First-principles data

tetragonal TaNbO4 (tantalum niobium oxide) in I41, No. 80 was studied in DFT (r2SCAN), where its K_0 equals 242 GPa.
Within DFT (r2SCAN), tetragonal InS (indium sulfide) in I4/mmm, No. 139 is found to have a mean ε_∞ of 11.30.
Al4P3As in P3m1 was studied in DFT (r2SCAN), where its hole effective mass m_h* harmonically averaged over directions equals 0.395 m0.
The 119Sn Mössbauer resonance in monoclinic LaAuSnTe3 (lanthanum gold tin telluride) in P21/m, No. 11 was studied in r2SCAN+rVV10, where its δ(Sn) relative to CaSnO3 or SnO2 equals 3.69 mm/s, its tin quadrupole splitting Δ equals 0.48 mm/s, its main component V_zz of the EFG tensor at Sn equals -5.74 ×10²¹ V/m² and its Sn quadrupolar asymmetry parameter η_Q equals 0.31.